Simulation summary

When orthorhombic Sc₃CoB₇ (space group Cmcm) is calculated with r²SCAN, the colour CIELAB (L*) is 71, the colour CIELAB (a*) is 2, the colour CIELAB (b*) is -2 and the colour CIELAB (C*) is 3.